[r2SCAN with HSE06 band edges] Ag2CdZn3Ga2S8 (space group P1), Al on Zn's site, site 1a at 0.99 0.5 0.76: ε(+1/0) − Ev = 2.63 eV, Ec − ε(+1/0) = 0.04 eV